{"compound": "tetragonal Cr3Mn4", "space_group": "#139", "method": "r²SCAN", "unit cell volume (14 atoms) [Å³]": 151.7}
{"compound": "ScMnRh2", "space_group": "P4/mmm", "method": "r²SCAN", "unit cell volume (4 atoms) [Å³]": 60.68, "volume per atom [Å³]": 15.17}
{"compound": "rhombohedral SeTe2", "space_group": "#160", "method": "rev-vdW-DF2", "unit cell volume (hexagonal axes) [Å³]": 275.7, "number of formula units Z": 3, "volume per atom [Å³]": 30.63}
{"compound": "tetragonal C32H32ClN4O4Ru2", "space_group": "#82", "method": "r²SCAN+rVV10", "unit cell volume (Z = 2) [Å³]": 1438}
{"compound": "trigonal CuNiPt", "space_group": "#156", "method": "vdW-DF2", "unit cell volume (Z = 1) [Å³]": 42.92, "volume per atom [Å³]": 14.31}
{"compound": "3R-molybdenum disulfide", "method": "r²SCAN+D3(BJ)", "unit cell volume (hexagonal axes) [Å³]": 160.3, "number of formula units Z": 3, "volume per atom [Å³]": 17.81}
{"compound": "PbHfO3", "space_group": "I4/m", "method": "PBE", "unit cell volume [Å³]": 699.3, "number of formula units Z": 8}
{"compound": "monoclinic Be2MgS3SeZn", "space_group": "#8", "method": "r²SCAN", "unit cell volume [Å³]": 293.1, "number of formula units Z": 2}
{"compound": "tetragonal MoSi4W", "space_group": "#123", "method": "PBE", "unit cell volume (6 atoms) [Å³]": 81.96, "volume per atom [Å³]": 13.66}
{"compound": "hexagonal Ga3Zr5", "space_group": "#193", "method": "r²SCAN", "unit cell volume [Å³]": 327.2, "number of atoms in the cell": 16}
{"compound": "cubic HfNiSi", "space_group": "#216", "method": "PET-OMat-S (machine-learned potential)", "unit cell volume [Å³]": 192.0, "number of atoms in the cell": 12}
{"compound": "Sc4HfTiCo6", "space_group": "I4/mmm", "method": "r²SCAN", "remark": "doubtful", "unit cell volume [Å³]": 364.6, "number of atoms in the cell": 24}
{"compound": "CsRbSn2O3", "space_group": "R-3m", "method": "r²SCAN", "unit cell volume (hexagonal axes) [Å³]": 528.0, "number of atoms in the cell": 21}
{"compound": "orthorhombic Au4HfMg2ScSr2", "space_group": "#21", "method": "PBEsol", "unit cell volume [Å³]": 473.9, "number of atoms in the cell": 20, "volume per atom [Å³]": 23.69}
{"compound": "cubic Co4NbTi", "space_group": "#216", "method": "PET-OMat-S (machine-learned potential)", "unit cell volume (Z = 4) [Å³]": 298.3}
{"compound": "orthorhombic Cs2Te3", "space_group": "#62", "method": "HSE06", "unit cell volume [Å³]": 946.4, "number of formula units Z": 4, "volume per atom [Å³]": 47.32}
{"compound": "B2 rubidium bromide", "method": "r²SCAN+rVV10", "unit cell volume (2 atoms) [Å³]": 67.72}
{"compound": "orthorhombic scandium(III) selenide", "space_group": "#62", "method": "r²SCAN+rVV10", "unit cell volume (20 atoms) [Å³]": 419.5, "volume per atom [Å³]": 20.98}
{"compound": "RbAgF5", "space_group": "C2/m", "method": "r²SCAN", "remark": "doubtful: two programs disagree under PBEsol", "unit cell volume (14 atoms) [Å³]": 222.8, "volume per atom [Å³]": 15.92}
{"compound": "tetragonal Pb2SSe", "space_group": "#123", "method": "AM05", "unit cell volume [Å³]": 111.9, "number of formula units Z": 1}
{"compound": "orthorhombic Cs2Ge3MgSe8", "space_group": "#19", "method": "revPBE", "remark": "it relaxed far from the starting structure", "unit cell volume [Å³]": 2190, "number of atoms in the cell": 56, "volume per atom [Å³]": 39.10}
{"compound": "inverse spinel copper ferrite", "space_group": "#74", "method": "RPBE", "unit cell volume (28 atoms) [Å³]": 310.2, "volume per atom [Å³]": 11.08}
{"compound": "triclinic ClRe3Se4", "space_group": "#2", "method": "r²SCAN+rVV10", "unit cell volume [Å³]": 356.0, "number of formula units Z": 2}
{"compound": "orthorhombic PtSi2Zr", "space_group": "#31", "method": "PBEsol", "unit cell volume [Å³]": 123.9, "number of formula units Z": 2}